Formula & Space group & Theory & Remark & E_f [eV per atom] \\
\hline
LaMnGa4 & Cmcm & r²SCAN & - & -0.4 \\
AuAgBr6 & R-3 & WC & doubtful: it relaxed to a cell whose proportions differ from the given one's by over 8% & -0.4 \\
cubic Sc3GaO & Pm-3m & PBEsol & - & -1.6 \\
cubic Fr4ClBr3 & Pm-3m & r2SCAN+SOC & - & -2.1 \\
tetragonal Sr2ScO3H & I4mm & MACE-MPA-0 (machine-learned potential) & - & -2.7 \\
cubic PdSi64 & P-43m & r²SCAN & - & 0.0 \\
Ag3AsS4 & I-42m & LDA & - & -0.1 \\
Cd2Zn2SeTe3 & Cm & AM05 & - & -0.4 \\